Calculated properties

1. tetragonal Cu5ZnO8 (I-4m2): optB86b-vdW D(E) averaged from about 0.4 eV below to about 0.4 eV above EF 0.707 states/eV per atom, spin polarization near the Fermi level 27.05 %, maximum local spin moment 0.631 μ_B